DFT results

Formula	Space group	Functional	Lowest optical phonon frequency at Γ (imaginary shown as negative) [cm^-1]
HfCr5Ga2	P-4m2, tetragonal	GGA-PBEsol	118.7